DFT results

When CuCsS (Cmcm, #63) (+1.2% uniaxial deformation along [010]) is calculated with DFT-r2SCAN, the total energy per atom referenced to zero strain is 0.369 meV atom⁻¹ and the uniaxial stress σ (positive in tension) is 0.289 GPa.

We ran DFT-PBEsol on hexagonal close-packed ruthenium (+3% [0001] uniaxial strain, lateral dimensions fixed) (remark: doubtful) and found that its total energy per atom referenced to zero strain is 23.93 meV atom⁻¹.